O_i at the ZrSi$_2$(010)/Si(001) interface (1.69×10¹⁴ per cm²) was studied in HSE (remark: an idealized interface; the same calculation in r2SCAN failed its lab check), where its Schottky barrier height change for electrons relative to the clean interface equals -0.07 eV.